Computed values

Calculations on spinel CdLu2Se4 with derived from AMSET without the carriers' screening of phonons (r²SCAN's bands fitted to HSE06's, with spin-orbit coupling), and from the phonons' Boltzmann equation (r²SCAN+rVV10) yield a maximum p-type thermoelectric figure of merit at 600 K (κ_L scaled from 300 K) of 0.177.